ordered CdS0.2Se0.4Te0.4 (No. 44); DFT-PBEsol; unit cell volume 595.4 Å³; number of atoms in the cell 20
MnCoB2 (No. 119); PET-OMat-S (machine-learned potential); cell volume V (16 atoms) 128.4 Å³; volume per atom 8.027 Å³
RuMn (P4/mmm); DFT-HSE06 (remark: doubtful: it relaxed to a cell whose proportions differ from the given one's by over 8%); conventional cell volume (Z = 1) 29.86 Å³
magnesium tantalate (No. 38); DFT-PBEsol; unit cell volume (Z = 2) 308.1 Å³; volume per atom 17.11 Å³
layered perovskite potassium tetrafluorozincate; r2SCAN+rVV10; volume of the unit cell 210.0 Å³; number of formula units Z 2
Li2EuYF8 (No. 82); DFT-r2SCAN; volume of the conventional unit cell (24 atoms) 292.6 Å³
gray tin (tin); PET-MAD-S 1.6 (machine-learned potential); conventional cell volume 285.0 Å³; number of atoms in the cell 8
ScMnS2 (No. 123); MS-PBEl; volume of the conventional unit cell (4 atoms) 70.99 Å³
Nb8CuNi3Al12 (R-3m); DFT-r2SCAN; cell volume (hexagonal axes) 1070 Å³; number of formula units Z 3; volume per atom 14.86 Å³
La2SbO2 (No. 139); DFT-r2SCAN; unit cell volume 230.8 Å³; number of formula units Z 2
Y2AuCu (No. 123); N12; conventional cell volume (4 atoms) 86.70 Å³
MnRh2Sn (No. 139); MS0; cell volume V 120.3 Å³; number of formula units Z 2
ordered Cd0.5Mg0.5S (No. 156); SevenNet-l3i5 (machine-learned potential); cell volume 98.60 Å³; number of atoms in the cell 4; volume per atom 24.65 Å³
TiSSe (P3m1); rev-vdW-DF2; unit-cell volume (3 atoms) 61.51 Å³
SrGeSn2O6 (No. 44); DFT-PBEsol (remark: doubtful: this method may have relaxed the cell to another structure than the given one); unit-cell volume (20 atoms) 260.9 Å³
SrScAgSe3 (No. 63); DFT-HSE06; volume of the conventional unit cell 578.9 Å³; number of atoms in the cell 24